* InGa₄Al₃N₈ (R3m): PBEsol elastic stiffness c13 86.77 GPa, elastic stiffness c33 392.2 GPa, elastic stiffness c44 81.11 GPa, Poisson's ratio (Hill) 0.274, empirical-model Hv 14.74 GPa, longitudinal sound velocity v_l (polycrystalline) 7.699 km/s
* Ba2PdNiSb2 (P-6m2): r2SCAN elastic stiffness c13 30.21 GPa, elastic stiffness c33 77.06 GPa, elastic stiffness c44 25.02 GPa, largest local magnetic moment (spin contribution) 0.400 μ_B, Poisson's ratio (Hill) 0.317, longitudinal sound velocity v_l (polycrystalline) 3.642 km/s
* Bi₂O₂BrI (P4mm): PBEsol+D3(BJ) (remark: doubtful: it relaxed to a cell whose proportions differ from the given one's by over 8%) elastic stiffness c13 38.01 GPa, elastic stiffness c33 49.68 GPa, elastic stiffness c44 31.56 GPa, Poisson's ratio (Hill) 0.261
* aluminium monoxycarbide (Al₂CO) (P4̄m2): PBEsol elastic stiffness c13 123.7 GPa, elastic stiffness c33 160.0 GPa, elastic stiffness c44 133.4 GPa, Poisson's ratio (Hill) 0.253, longitudinal sound velocity v_l (polycrystalline) 9.543 km/s, transverse wave speed c_T in a polycrystalline solid 5.486 km/s